Computed values

| crystal | symmetry | method | total magnetic moment [μB per formula unit] |
|---|---|---|---|
| hexagonal RbLiBeF4 | P6_3 | r²SCAN+rVV10 | 0.00 |
| tetragonal Ca2EuCu2O4Cl2 | I4/mmm | r2SCAN meta-GGA | 0.00 |
| tetragonal NbTiO4 | I-4m2 | GGA-PBE | 0.52 |
| orthorhombic MgAgVO4 | Pnma | r2SCAN meta-GGA | 0.00 |